Calculated properties

Task: estimate the r2SCAN result for NbFeRuAl (F-43m) (at 600 K).
Answer: lattice heat conductivity 18 W/mK, lattice thermal conductivity κ$_{pure}$ of isotopically pure material 19 W/mK, κ$_{lat}$ (grain size 100 nm) 13 W/mK, thermal diffusivity due to phonons 6.3 mm²/s, C$_{V}$ 2.93 MJ/(m³ K) and anharmonic phonon line width in % of frequency (heat-capacity-weighted average) 0.54

Q: What does r2SCAN give for TaTc (Pm$\bar{3}$m, no. 221)?
A: The E$_{f}$ is -0.6 eV atom⁻¹.